According to DFT (r2SCAN), Cu2 Mg1 Pd5 (space group I4/mmm) has an absorption of a small sphere in water (400 to 700 nm) of 21 μm²/μm³ and an absorption of a small sphere in water (700 to 1350 nm) of 4.5 μm²/μm³.

According to DFT (r2SCAN), Pd5AgGe2 (space group Immm) has an absorption of a small sphere in water (400 to 700 nm) of 19 μm²/μm³ and an absorption of a small sphere in water (700 to 1350 nm) of 5.3 μm²/μm³.

At the DFT (r2SCAN) level, Cu3 Mg1 (space group I4/mmm) shows an absorption of a small sphere in water (400 to 700 nm) of 28 μm²/μm³ and an absorption of a small sphere in water (700 to 1350 nm) of 1.0 μm²/μm³.

According to DFT (r2SCAN), Ga3 In5 Mg3 (space group P-62m) has an absorption of a small sphere in water (400 to 700 nm) of 6.9 μm²/μm³ and an absorption of a small sphere in water (700 to 1350 nm) of 1.1 μm²/μm³.